Simulation summary

monoclinic ordered Sr0.5Ca2.5Mn2GaO8 (Pm) was studied in HSE06, where its theoretical band gap in one spin channel equals 4.22 eV. rhombohedral K2ScV3F12 (potassium scandium vanadium fluoride) (R-3m) was studied in HSE06, where its theoretical band gap in one spin channel equals 8.61 eV. cubic Ba2NiSbO6 (Fm-3m) was studied in HSE06, where its theoretical band gap in one spin channel equals 3.16 eV. Within HSE06, hexagonal Ba(BF4)3 (P63/m) is found to have a theoretical band gap in one spin channel of 10.96 eV.